Calculated properties

crystal, symmetry, system, method, cleavage energy Ecl [J/m2]
Ca2MnBr6, C2/m, "two-dimensional structure, 2 ML", rVV10, 0.2
ordered Hf0.25Zr0.75S2, R-3m, "two-dimensional structure, 3 ML", HSE06+D3, 0.2
aluminum chloride, R-3, "two-dimensional structure, 3 ML", r²SCAN+D3(BJ), 0.2
Hf2TaS4Se2, C2/m, "two-dimensional structure, 3 ML", rVV10, 0.4
Pt4SSe4Te3, Pm, "sheet, 1 layer", rVV10, 0.6
Ni5AsTe2, I4/mmm, "two-dimensional structure, 1-layer", rVV10, 0.6
HfPtS3Se, Pm, "two-dimensional structure, 1-layer", r²SCAN+D3(BJ), 0.4
Na2TcI6, R-3, "two-dimensional structure, 3 ML", rVV10, 0.3
silicon phosphide, R-3m, "two-dimensional structure, 1-layer", vdW-DF2, 0.3
AgCrO3F, C2/m, "two-dimensional structure, 2 ML", rVV10, 0.6
Hf3S4Te2, C2/m, "two-dimensional structure, 1-layer", r²SCAN+D3(BJ), 0.3
ZrSn2Se6, R-3, "two-dimensional structure, 1-layer", HSE06+D3, 0.2